Simulation summary

Task: estimate the r2SCAN result for Sc3Ni6Zn2 in Im-3m.
Answer: real part of the dielectric function at 633 nm -13 and ε2 at 633 nm 36

Task: estimate the r2SCAN result for Cu3Au8Al2 in #12.
Answer: real part of the dielectric function at 633 nm -11 and ε2 at 633 nm 14

Q: What does r2SCAN give for Zn2Ga4Al5 in #2?
A: The real part of the dielectric function at 633 nm is -53 and the ε2 at 633 nm is 29.

Task: estimate the r2SCAN result for ZrGaAl in P-6m2.
Answer: real part of the dielectric function at 633 nm 7.4 and ε2 at 633 nm 20

Q: What does r2SCAN give for Sc8CAs3S3 in #166?
A: The real part of the dielectric function at 633 nm is 6.1 and the ε2 at 633 nm is 5.3.

Q: What does r2SCAN give for L10 PtHg?
A: The real part of the dielectric function at 633 nm is -3.0 and the ε2 at 633 nm is 15.

Q: What does r2SCAN give for Ca2AgGa5 in #63?
A: The real part of the dielectric function at 633 nm is -4.7 and the ε2 at 633 nm is 26.

Task: estimate the r2SCAN result for HfFeRhSn in F-43m.
Answer: real part of the dielectric function at 633 nm 5.3 and ε2 at 633 nm 12

Q: What does r2SCAN give for MgRh2PtB in P4/mmm?
A: The real part of the dielectric function at 633 nm is -0.72 and the ε2 at 633 nm is 30.

Task: estimate the r2SCAN result for Sr in #166.
Answer: real part of the dielectric function at 633 nm -7.2 and ε2 at 633 nm 9.0

Task: estimate the r2SCAN result for Ca2PtCuN in #123.
Answer: real part of the dielectric function at 633 nm 14 and ε2 at 633 nm 19

Task: estimate the r2SCAN result for BaScGa in #129.
Answer: real part of the dielectric function at 633 nm 1.9 and ε2 at 633 nm 18

Task: estimate the r2SCAN result for La3Pd2Al4 in #12.
Answer: real part of the dielectric function at 633 nm -5.4 and ε2 at 633 nm 17

Q: What does r2SCAN give for Ca2Cu6Ge5 in #139?
A: The real part of the dielectric function at 633 nm is -6.9 and the ε2 at 633 nm is 6.2.

Q: What does r2SCAN give for MgRuSn in Imma?
A: The real part of the dielectric function at 633 nm is 0.91 and the ε2 at 633 nm is 9.5.

Task: estimate the r2SCAN result for TaSnSb in Fddd.
Answer: real part of the dielectric function at 633 nm 12 and ε2 at 633 nm 25